Simulation summary

* R-3m Sr3V2O8(0001) on Fd-3m Si(110), fit 3: r2SCAN+rVV10 work of separation 0.287 J/m², shortest distance across 3.07 Å, interface dipole -1.06 eV
* Bi2OS2 in Cmc21: r²SCAN hole mass (along b) 0.56 m_e, hole mass (along c) 0.69 m_e, hole mass (along a) 0.84 m_e
* Ba3Bi4O12 in Im-3m, (310) surface, ending in half a plane of O over O: r²SCAN work function 4.67 eV
* (100) Au3Sn2Bi surface in P21/m, 14.4 Å film: LDA (remark: doubtful) density of states within about 0.2 eV of the Fermi level 0.424 states/eV per atom
* Zr2NbGa in P4/mmm: r²SCAN plasma frequency 3.87 eV, rms Fermi velocity 3.88 ×10⁵ m/s, resistivity times mean free path 13.7 ×10⁻¹⁶ Ω m², lowest plasma frequency 3.51 eV, highest plasma frequency 4.51 eV, resistivity times mean free path along best axis 10.2 ×10⁻¹⁶ Ω m²
* CeTh3N4 in Cmmm: r²SCAN net moment 0.00 μB per atom
* Sr2ZnSbN in P21/m: r²SCAN mean static permittivity 16.6, mean polar phonon 33 meV, mean phonon 22 meV
* ScZrCo10 in Pmmm: r²SCAN quadrupole coupling size (Zr) 45.3 MHz, highest NQR line (Zr) 13.6 MHz
* Ca2Pt4Zn3Ge in P-4m2: r²SCAN field gradient Vzz (Ca) 0.69 ×10²¹ V/m², field gradient's asymmetry (Ca) 0.03, quadrupole coupling size (Ca) 0.677 MHz, highest NQR line (Ca) 0.145 MHz, field gradient Vzz (Ge) -1.32 ×10²¹ V/m², field gradient's asymmetry (Ge) 0.00
* La2PtZn5 in Cmcm: r²SCAN permittivity at 633 nm (ε1) -10, permittivity at 633 nm (ε2) 16
* YCu2Sn2 in P4/nmm: r²SCAN density 7.44 g/cm³, energy above competing phases 48 meV/atom, cohesive energy 4.05 eV/atom, states at Fermi level 0.30 per eV per atom
* Y3RuRh2 in Cmmm: r²SCAN absorption of a small sphere in water (400 to 700 nm) 22 μm²/μm³, absorption of a small sphere in water (700 to 1350 nm) 6.3 μm²/μm³
* potarite (PdHg) in P4/mmm: r²SCAN absorption of a small sphere in water (400 to 700 nm) 22 μm²/μm³, absorption of a small sphere in water (700 to 1350 nm) 6.4 μm²/μm³
* Y4NiIn in F-43m: r²SCAN mean Bader charge (Y) 1.12 e, mean Bader charge (Ni) -2.54 e, mean Bader charge (In) -1.71 e
* Y3Au4Zn2 in Amm2: r²SCAN bulk modulus 99 GPa
* Na3InPa2Te6 in C2/m: r2SCAN+rVV10 field gradient Vzz (In) 3.16 ×10²¹ V/m², field gradient's asymmetry (In) 0.10, quadrupole coupling size (In) 59.0 MHz, highest NQR line (In) 9.82 MHz